First-principles data

## Cs5Ac2F12 (cesium actinium fluoride) in C2/m, monoclinic
r2SCAN results
spontaneous magnetization: 0.025 T
spin polarization at EF: -100 %

## Ba2PuO5(OH) in P1, triclinic
r2SCAN results
spontaneous magnetization: 0.073 T